Calculated properties

* Pd4Au3In4 [Immm]: r²SCAN average Bader charge of Pd -0.33 e, average Bader charge of Au -0.58 e, average Bader charge of In 0.77 e
* MgMnPd2 [I4/mmm]: r²SCAN average Bader charge of Mg 1.59 e, average Bader charge of Mn 0.72 e, average Bader charge of Pd -1.16 e